Computed values

According to SCAN, CrAlGa3 [R-3m] (remark: doubtful: the cell and its end members may not have kept one structure) has an energy of mixing from CrGa4 and CrAl4 in the Im-3m structure of -1.379 meV/atom.